DFT results

| crystal | symmetry | method | result |
|---|---|---|---|
| AlB2-type NbB2 | P6/mmm | optB88-vdW | volume of the conventional unit cell 27.98 Å³; number of formula units Z 1; volume per atom 9.325 Å³ |
| InGaS2 | P63mc | PBE+D3(BJ) | volume of the conventional unit cell 189.9 Å³; number of formula units Z 2; volume per atom 23.73 Å³ |
| CuAlO2 | I-42d | MACE-MPA-0 (machine-learned potential) | volume of the conventional unit cell 181.4 Å³; number of atoms in the cell 16 |
| galena (lead(II) sulfide) | - | PW91 | volume of the conventional unit cell (8 atoms) 215.7 Å³ |
| LiTi3Rh4 | R-3m | r2SCAN | volume of the conventional unit cell (hexagonal axes) 338.9 Å³; number of formula units Z 3 |
| Mn2GeCl6 | C2/m | rVV10 | volume of the conventional unit cell 430.9 Å³; number of atoms in the cell 18; volume per atom 23.94 Å³ |
| Ba2NiAs2 | C2/m | r2SCAN | volume of the conventional unit cell 587.0 Å³; number of atoms in the cell 20 |
| Mg2Zr2N3 | R-3m | r2SCAN+rVV10 | volume of the conventional unit cell (hexagonal axes) 276.4 Å³; number of atoms in the cell 21; volume per atom 13.16 Å³ |
| BaPt2Ge | P63/mmc | r2SCAN | volume of the conventional unit cell 189.1 Å³; number of atoms in the cell 8 |
| HgZn2S3 | R3m | Stillinger-Weber (force field) | volume of the conventional unit cell (hexagonal axes, 18 atoms) 386.6 Å³ |
| Mo3TaS8 | P-6m2 | PBEsol+D3(BJ)-ATM | volume of the conventional unit cell 202.1 Å³; number of atoms in the cell 12; volume per atom 16.84 Å³ |
| LaFe5 | P6/mmm | r2SCAN | volume of the conventional unit cell 95.14 Å³; number of atoms in the cell 6; volume per atom 15.86 Å³ |
| CrN (chromium nitride) | P63mc | r2SCAN | volume of the conventional unit cell (16 atoms) 130.0 Å³; volume per atom 8.128 Å³ |
| MnFe4Pt3Ni4 | Pmmm | r2SCAN | volume of the conventional unit cell 152.7 Å³; number of formula units Z 1 |
| Mg5CdAs2P2 | P3m1 | r2SCAN+rVV10 | volume of the conventional unit cell 203.9 Å³; number of formula units Z 1; volume per atom 20.39 Å³ |
| W2Re2SeTe7 | Pm | optB88-vdW | volume of the conventional unit cell 316.1 Å³; number of formula units Z 1 |